Simulation summary

Calculations on a tin-on-indium substitution (Sn_In) in rhombohedral AgInSe2 [R-3m] (1 out of 7) with DFT (PBEsol) yield a near-Fermi-level density of states (DOS, window half-width ≈ 0.4 eV) of 0.353 states/eV per atom.
Calculations on monoclinic Ba2SiTe2Se2 [P21/m] with r2SCAN+rVV10 yield an incompressibility of 30 GPa.
With PET-MAD-S 1.6 (machine-learned potential), we obtain for a zirconium-on-calcium substitution (Zr_Ca) (site 2 of 3) in tetragonal SrCa5Mg4 [P4/mmm] (1 out of 20) a substitution energy of 1.49 eV.
With DFT (r2SCAN), we obtain for orthorhombic Y2MgPd2 [Immm] a NN Pd–Pd separation of 2.72 angstrom, a distance between the nearest magnesium and palladium atoms of 2.73 angstrom and a distance between the nearest yttrium and palladium atoms of 2.94 angstrom.
With DFT (PBEsol), we obtain for OsSb2Se [P21/c] an enthalpy of formation of -0.10 eV atom⁻¹.
With DFT (r2SCAN), we obtain for orthorhombic TiPt [Pnma] a DOS at the Fermi level of 0.56 per eV per atom.
With DFT (r2SCAN), we obtain for Ga2Sn [I4/mmm] a Ga 4s PDOS per atom integrated over occupied states of 1.3, a DOS-weighted average of E − E_F over occupied Ga 4s states of -5.12 eV, a Ga 4p PDOS per atom integrated over occupied states of 1.8, a DOS-weighted average of E − E_F over occupied Ga 4p states of -4.33 eV, a Sn 5s PDOS per atom integrated over occupied states of 1.5 and a DOS-weighted average of E − E_F over occupied Sn 5s states of -6.42 eV.
With DFT (r2SCAN), we obtain for tetragonal Sr2CuZn4Ge3 [P-4m2] an imaginary part of the dielectric constant due to interband transitions at 3 eV of 16 and an imaginary part of the dielectric constant due to interband transitions at 5 eV of 7.5.
With r2SCAN+SOC, we obtain for TlBaSBr [R3m] a spin-orbit-induced spin splitting in the valence band of 0.00 meV, a k-linear spin-splitting coefficient of the valence band of 0.11 eV Å, a spin-orbit-induced spin splitting in the conduction band of 0.00 meV and a spin-splitting parameter α of the conduction band of 0.10 eV Å.
With r2SCAN+D3(BJ), we obtain for CaAgSeCl [R-3m] (+3% biaxial strain in the (0001) plane) a lowest optical-branch frequency at the BZ center (negative for an imaginary mode) of 47.12 cm-1.
With DFT (r2SCAN), we obtain for orthorhombic Re3B [Cmcm] a mean atoms-in-molecules (AIM) charge on Re of 0.20 e and a mean atoms-in-molecules (AIM) charge on B of -0.59 e.
With DFT (r2SCAN), we obtain for orthorhombic SrAuSn4 [Cmcm] an enthalpy of formation of -0.30 eV atom⁻¹.
Calculations on orthorhombic ScTiN [Pmc21] with DFT (r2SCAN) yield a largest atomic magnetic moment of 1.30 μB, a magnetic polarization J of 0.00 T, an absolute spin polarisation at the Fermi level of 0.00 % and an energy gain of the FM state over the most stable alternative spin configuration of -10 meV per magnetic atom.
Calculations on trigonal AgZnIrF6 [P-31c] with DFT (r2SCAN) yield a mean atoms-in-molecules (AIM) charge on Ag of 0.85 e, a mean atoms-in-molecules (AIM) charge on Zn of 1.51 e, a mean atoms-in-molecules (AIM) charge on Ir of 1.71 e and a mean atoms-in-molecules (AIM) charge on F of -0.68 e.
With HSE06+SOC, we obtain for p-type transport in monoclinic LaCuMgSe3 [P21/m] a Seebeck coefficient at 900 K and a carrier concentration of 1e+18 cm⁻³ of 675 μV K⁻¹, a Seebeck coefficient at 900 K and a carrier concentration of 1e+19 cm⁻³ of 477 μV K⁻¹, a Seebeck coefficient at 900 K and a carrier concentration of 1e+20 cm⁻³ of 281 μV K⁻¹ and a Seebeck coefficient at 900 K and a carrier concentration of 1e+21 cm⁻³ of 104 μV K⁻¹.
Calculations on cubic La3Pd4Al4 [I-43m] with DFT (r2SCAN) yield a volume-normalised absorption cross-section of a small spherical particle in water over 400–700 nm of 21 μm²/μm³ and a volume-normalised absorption cross-section of a small spherical particle in water over 700–1350 nm of 6.1 μm²/μm³.